DFT results

* TiP2 (space group Pnma, #62): r²SCAN + SOC (remark: The undoped crystal's own electrons and holes change the coefficient by 10 μV/K or more up to 10²¹ per cm³ at 300 K, up to 10²¹ at 600 K and up to 10²¹ at 900 K, and the second set's often at heavier doping and lower temperature too. Those values, of which some even have their sign reversed, hang on the overlap, and on giving electrons and holes the same relaxation time. r2SCAN can close a real gap) undoped Seebeck coefficient α at 300 K (scattering rate ∝ DOS) 32 μV K⁻¹, undoped Seebeck coefficient α at 600 K (scattering rate ∝ DOS) 24 μV K⁻¹
* Ti5ZnBi3 (space group P63/mcm): DFT (r2SCAN) Fermi-level DOS projected onto Ti 3d orbitals (per eV per Ti atom) 0.77, Fermi-level DOS projected onto Zn 3d orbitals (per eV per Zn atom) 0.015, Fermi-level DOS projected onto Bi 6s orbitals (per eV per Bi atom) 0.010, Fermi-level DOS projected onto Bi 6p orbitals (per eV per Bi atom) 0.054
* Zr6NiBi2 (space group P-62m, #189): DFT (r2SCAN) reflectivity (450 nm) 45 %, reflectivity (550 nm) 48 %, reflectivity (633 nm) 52 %, reflectivity (650 nm) 51 %
* Ba3AgO (space group C2/m, #12): r²SCAN+rVV10 Ba 5p orbital occupancy per atom 5.9, centre of gravity of the occupied Ba 5p states with respect to the Fermi energy -14.28 eV, Ag 4d orbital occupancy per atom 9.9, centre of gravity of the occupied Ag 4d states with respect to the Fermi energy -4.77 eV, O 2p orbital occupancy per atom 5.3, centre of gravity of the occupied O 2p states with respect to the Fermi energy -3.97 eV
* ZrSnF6 (space group P2/c): r²SCAN+rVV10 root-mean-square displacement of zirconium atoms along a at 298 K 0.076 Å, rms vibrational amplitude of Zr in the b direction at 298 K 0.089 Å, square root of the c-axis mean-square displacement (MSD) of Zr at 298 K 0.070 Å, root-mean-square displacement of tin atoms along a at 298 K 0.098 Å, rms vibrational amplitude of Sn in the b direction at 298 K 0.106 Å, square root of the c-axis mean-square displacement (MSD) of Sn at 298 K 0.097 Å
* LaY2Mg6 (space group P6/mmm, #191): DFT (r2SCAN) electric field gradient Vzz at Mg 1.22 ×10²¹ V/m², EFG asymmetry parameter η at the Mg site 0.17, magnitude of the Mg quadrupole coupling constant 5.85 MHz, highest ν_NQR(Mg) 1.75 MHz
* AgZn2AlTe4 (space group I-42m, #121), aluminum vacancy, growth conditions giving the lowest defect formation energy: r²SCAN+rVV10 with HSE06 band edges (remark: further charges may be stable) charge-state -3 formation energy (EF at the VB maximum) 4.58 eV
* double perovskite Cs2NaFeCl6 (space group Fm-3m): revPBE (remark: in its own antiferromagnetic order) magnetic moment per atom 0.00 Bohr magnetons per atom
* CrV(PO4)2F2 (space group P-1, #2): r²SCAN+U shear modulus G 45.5 GPa, elastic modulus (E) 111 GPa, ν 0.22, density 3.36 g/cc, inverse volume compressibility 64.3 GPa, universal anisotropy index A^U 3.5
* GeSiS (space group P222_1, #17): r²SCAN+rVV10 enthalpy of formation -0.28 eV/atom
* SrAuScTe3 (space group Pnma, #62): r²SCAN+rVV10 magnitude of the Sc quadrupole coupling constant 8.28 MHz, highest ν_NQR(Sc) 1.77 MHz
* MnPbTeO6 (space group P312, #149), (11-20) surface, film thickness 10.2 Å: PBEsol+DMFT (remark: not the ground state) largest long-lived d-shell local moment in the paramagnetic state 2.951 μ_B, largest instantaneous d-shell moment m_inst 3.143 μ_B